{"formula": "MnAu3", "sg": "I4/mmm", "xc": "GGA-PBE", "unit cell volume [Å³]": 138.0, "number of atoms in the cell": 8, "volume per atom [Å³]": 17.25}
{"formula": "IrGe", "sg": "Pnma", "xc": "HSE", "unit cell volume [Å³]": 122.9, "number of formula units Z": 4}
{"formula": "Cs2HgCdF6", "sg": "Fm-3m", "xc": "r2SCAN+rVV10", "unit cell volume [Å³]": 730.4, "number of formula units Z": 4}
{"formula": "LiYbTe2", "sg": "Fd-3m", "xc": "r²SCAN", "unit cell volume (Z = 16) [Å³]": 1785}
{"formula": "bismuth oxysulfide", "sg": "I4/mmm", "xc": "PET-MAD-S 1.6 (machine-learned potential)", "unit cell volume [Å³]": 176.9, "number of atoms in the cell": 10}
{"formula": "Cu4SiCS6", "sg": "C2", "xc": "GGA-PBEsol", "unit cell volume [Å³]": 417.3, "number of atoms in the cell": 24}
{"formula": "Pd3Pb2S2", "sg": "Pmmn", "xc": "r²SCAN", "unit cell volume [Å³]": 293.0, "number of formula units Z": 2}
{"formula": "ReGaGe", "sg": "I4mm", "xc": "r²SCAN", "unit cell volume (6 atoms) [Å³]": 86.46, "volume per atom [Å³]": 14.41}
{"formula": "Rb2NiBr6", "sg": "P2/m", "xc": "r2SCAN+rVV10", "unit cell volume (Z = 1) [Å³]": 296.5}
{"formula": "Ca4Ir8P7", "sg": "P21/m", "xc": "r²SCAN", "unit cell volume (38 atoms) [Å³]": 639.9}
{"formula": "TiIrCuGa", "sg": "F-43m", "xc": "WC", "unit cell volume (Z = 4) [Å³]": 222.5, "volume per atom [Å³]": 13.91}
{"formula": "SnGeTe2", "sg": "R-3m", "xc": "r²SCAN", "unit cell volume (hexagonal axes) [Å³]": 352.6, "number of formula units Z": 3}
{"formula": "MgZnO2", "sg": "P3m1", "xc": "GGA-PBEsol", "unit cell volume [Å³]": 47.43, "number of formula units Z": 1}
{"formula": "Ca4AgPd3Zn2", "sg": "C2", "xc": "AM05", "unit cell volume [Å³]": 424.8, "number of formula units Z": 2}
{"formula": "GaCBr", "sg": "P-3m1", "xc": "rev-vdW-DF2", "unit cell volume [Å³]": 103.3, "number of atoms in the cell": 6}
{"formula": "Mo2S2SeTe", "sg": "P3m1", "xc": "LDA", "unit cell volume [Å³]": 115.2, "number of formula units Z": 1}